Computed values

Hf2CuB2 (Cmmm) / DFT-r2SCAN / nearest neighbours (B–B) 1.79 Å / nearest neighbours (Hf–B) 2.47 Å / nearest neighbours (Cu–B) 2.48 Å
La3Ag2 (I4/mmm) / DFT-r2SCAN / plasma frequency 3.34 eV / rms Fermi velocity 3.75 ×10⁵ m/s / resistivity times mean free path 17.5 ×10⁻¹⁶ Ω m² / lowest plasma frequency 1.53 eV / highest plasma frequency 3.95 eV / resistivity times mean free path along best axis 12.5 ×10⁻¹⁶ Ω m²
MgSiAs2(001) covered by ZnSnAs2(100) / r2SCAN+rVV10 with HSE06 band edges (remark: not checked against measurements) / valence offset (film less substrate) 0.49 eV / conduction offset (film less substrate) -0.62 eV
Bi3AsTe6 (No. 160) / r2SCAN+D3(BJ) / lattice constant a 4.304 Å / lattice constant c 61.84 Å / density 7.371 g/cm³ / mean distance to the nearest neighbour 3.031 Å